First-principles data

| Crystal | Symmetry | Case | Method | Result |
|---|---|---|---|---|
| TlTmTe2 | R-3m | - | r²SCAN+rVV10 | CV,m at 50 K 63.6 J/(mol K); CV,m at 100 K 87.6 J/(mol K); CV,m at 200 K 96.4 J/(mol K); CV,m at 298 K 98.4 J/(mol K); CV,m at 600 K 99.2 J/(mol K); CV,m at 1000 K 99.6 J/(mol K) |
| BiAl2S4 | No. 126 | - | r2SCAN | S_vib at 50 K 24.5 J/(mol K); S_vib at 100 K 65.8 J/(mol K); S_vib at 200 K 140.7 J/(mol K); S_vib at 298 K 197.4 J/(mol K); S_vib at 600 K 310.1 J/(mol K); S_vib at 1000 K 396.9 J/(mol K) |
| Zn2Ga4Al3 | P3m1 | - | r2SCAN | energy above the convex hull 123 meV atom⁻¹; E_coh 2.66 eV/atom; density of states at the Fermi energy 0.35 per eV per atom; γ_band 7.56 mJ/(mol K²); density 5.45 g/cm^3 |
| YFeB | No. 129 | double counting: fixed, bands: pbesol, kelvin: 600 | PBEsol+DMFT at 600 K with a fixed double counting | minimum of the magnetic-ion character at the VBM and at the CBM (DMFT, 0 if gapless or if the gap is set by a wide band) 0.00 %; electronic heat capacity coefficient by DMFT 17.7 mJ/(mol K²) |